Calculated properties

| compound | space group | method | remark | result |
|---|---|---|---|---|
| HfSiO4 (hafnium(IV) silicate) | No. 3 | MACE-MPA-0 (machine-learned potential) | - | cell volume (Z = 3) 303.4 Å³; volume per atom 16.86 Å³ |
| CrVN2 | No. 194 | r2SCAN | - | cell volume 69.36 Å³; number of atoms in the cell 8 |
| Ta2C | R-3m | PBE | - | cell volume (hexagonal axes) 125.5 Å³; number of atoms in the cell 9; volume per atom 13.94 Å³ |
| MgGd3O | Pm-3m | MACE-MPA-0 (machine-learned potential) | not the ground state | cell volume (Z = 1) 117.6 Å³ |
| MgCo2Sn2 | Pmmn | r2SCAN | - | cell volume (10 atoms) 172.5 Å³ |
| NbIrSn | No. 216 | MACE-MPA-0 (machine-learned potential) | - | cell volume (12 atoms) 245.5 Å³ |
| PbHf2SiO8 | No. 121 | r2SCAN | - | cell volume 264.0 Å³; number of formula units Z 2; volume per atom 11.00 Å³ |
| SrTiO3 (strontium titanium trioxide) | No. 11 | PBEsol | - | cell volume (Z = 2) 161.9 Å³ |
| Y2HfIr3 | No. 123 | r2SCAN | - | cell volume (Z = 1) 114.4 Å³ |
| Ti4C3N | No. 166 | r2SCAN | - | cell volume (hexagonal axes, 24 atoms) 239.0 Å³; volume per atom 9.960 Å³ |
| LiFe7Co16Sn7P | I4mm | r2SCAN | - | cell volume 822.4 Å³; number of atoms in the cell 64 |
| scheelite lithium yttrium tetrafluoride | - | MS2 | - | cell volume 285.6 Å³; number of atoms in the cell 24; volume per atom 11.90 Å³ |
| YZn11 | No. 221 | PBEsol | - | cell volume 547.2 Å³; number of atoms in the cell 36 |
| K2Cu2SnTe4 | No. 42 | r2SCAN+rVV10 | - | cell volume (Z = 4) 1040 Å³; volume per atom 28.89 Å³ |
| KRbCoF6 | No. 216 | CHGNet 0.3.0 (machine-learned potential) | - | cell volume (36 atoms) 610.9 Å³ |
| MgCd2S3 | No. 71 | PET-OMat-S (machine-learned potential) | - | cell volume (Z = 2) 239.2 Å³; volume per atom 19.93 Å³ |
| defect chalcopyrite HgIn2Te4 | - | SCAN | - | cell volume (Z = 2) 496.9 Å³ |
| Pu2Co | No. 189 | r2SCAN | doubtful: it relaxed to a cell whose proportions differ from the given one's by over 8% | cell volume 197.9 Å³; number of formula units Z 3 |
| SrAu2As2 | P4/nmm | PBEsol | - | cell volume 216.2 Å³; number of formula units Z 2; volume per atom 21.62 Å³ |
| YMg2Cu3 | No. 194 | r2SCAN | - | cell volume 211.0 Å³; number of atoms in the cell 12 |
| DyY2O4Cl | No. 123 | PBE | - | cell volume (Z = 1) 138.3 Å³ |
| Ga3AlO6 | Pna21 | r2SCAN | - | cell volume 394.4 Å³; number of formula units Z 4 |
| CeVO4 (cerium(III) vanadate) | No. 141 | r2SCAN | - | cell volume (Z = 4) 352.8 Å³ |
| VGe2 (vanadium digermanide) | No. 139 | PET-MAD-S 1.6 (machine-learned potential) | - | cell volume 85.85 Å³; number of atoms in the cell 6 |
| CsNbO3 | P4mm | SCAN+rVV10 | - | cell volume 88.45 Å³; number of atoms in the cell 5; volume per atom 17.69 Å³ |
| BaSr5S2Se4 | C2/m | PBEsol | - | cell volume 708.8 Å³; number of formula units Z 2 |
| AgIn5S8 | F-43m | HSE06 | - | cell volume (Z = 4) 1286 Å³; volume per atom 22.97 Å³ |
| Al2CS | No. 160 | MACE-MPA-0+D3(BJ) (machine-learned potential) | - | cell volume (hexagonal axes, Z = 3) 181.9 Å³ |
| RhAl (rhodium aluminide) | No. 67 | r2SCAN | - | cell volume 220.4 Å³; number of formula units Z 8; volume per atom 13.78 Å³ |
| fluorite-type AuIn2 | - | PBE | - | cell volume 299.8 Å³; number of formula units Z 4 |
| Rb2Mg4P3 | P-3m1 | r2SCAN | - | cell volume 266.2 Å³; number of formula units Z 1 |
| MgInAlO4 | No. 160 | PBE+D4 | - | cell volume (hexagonal axes, Z = 3) 237.0 Å³ |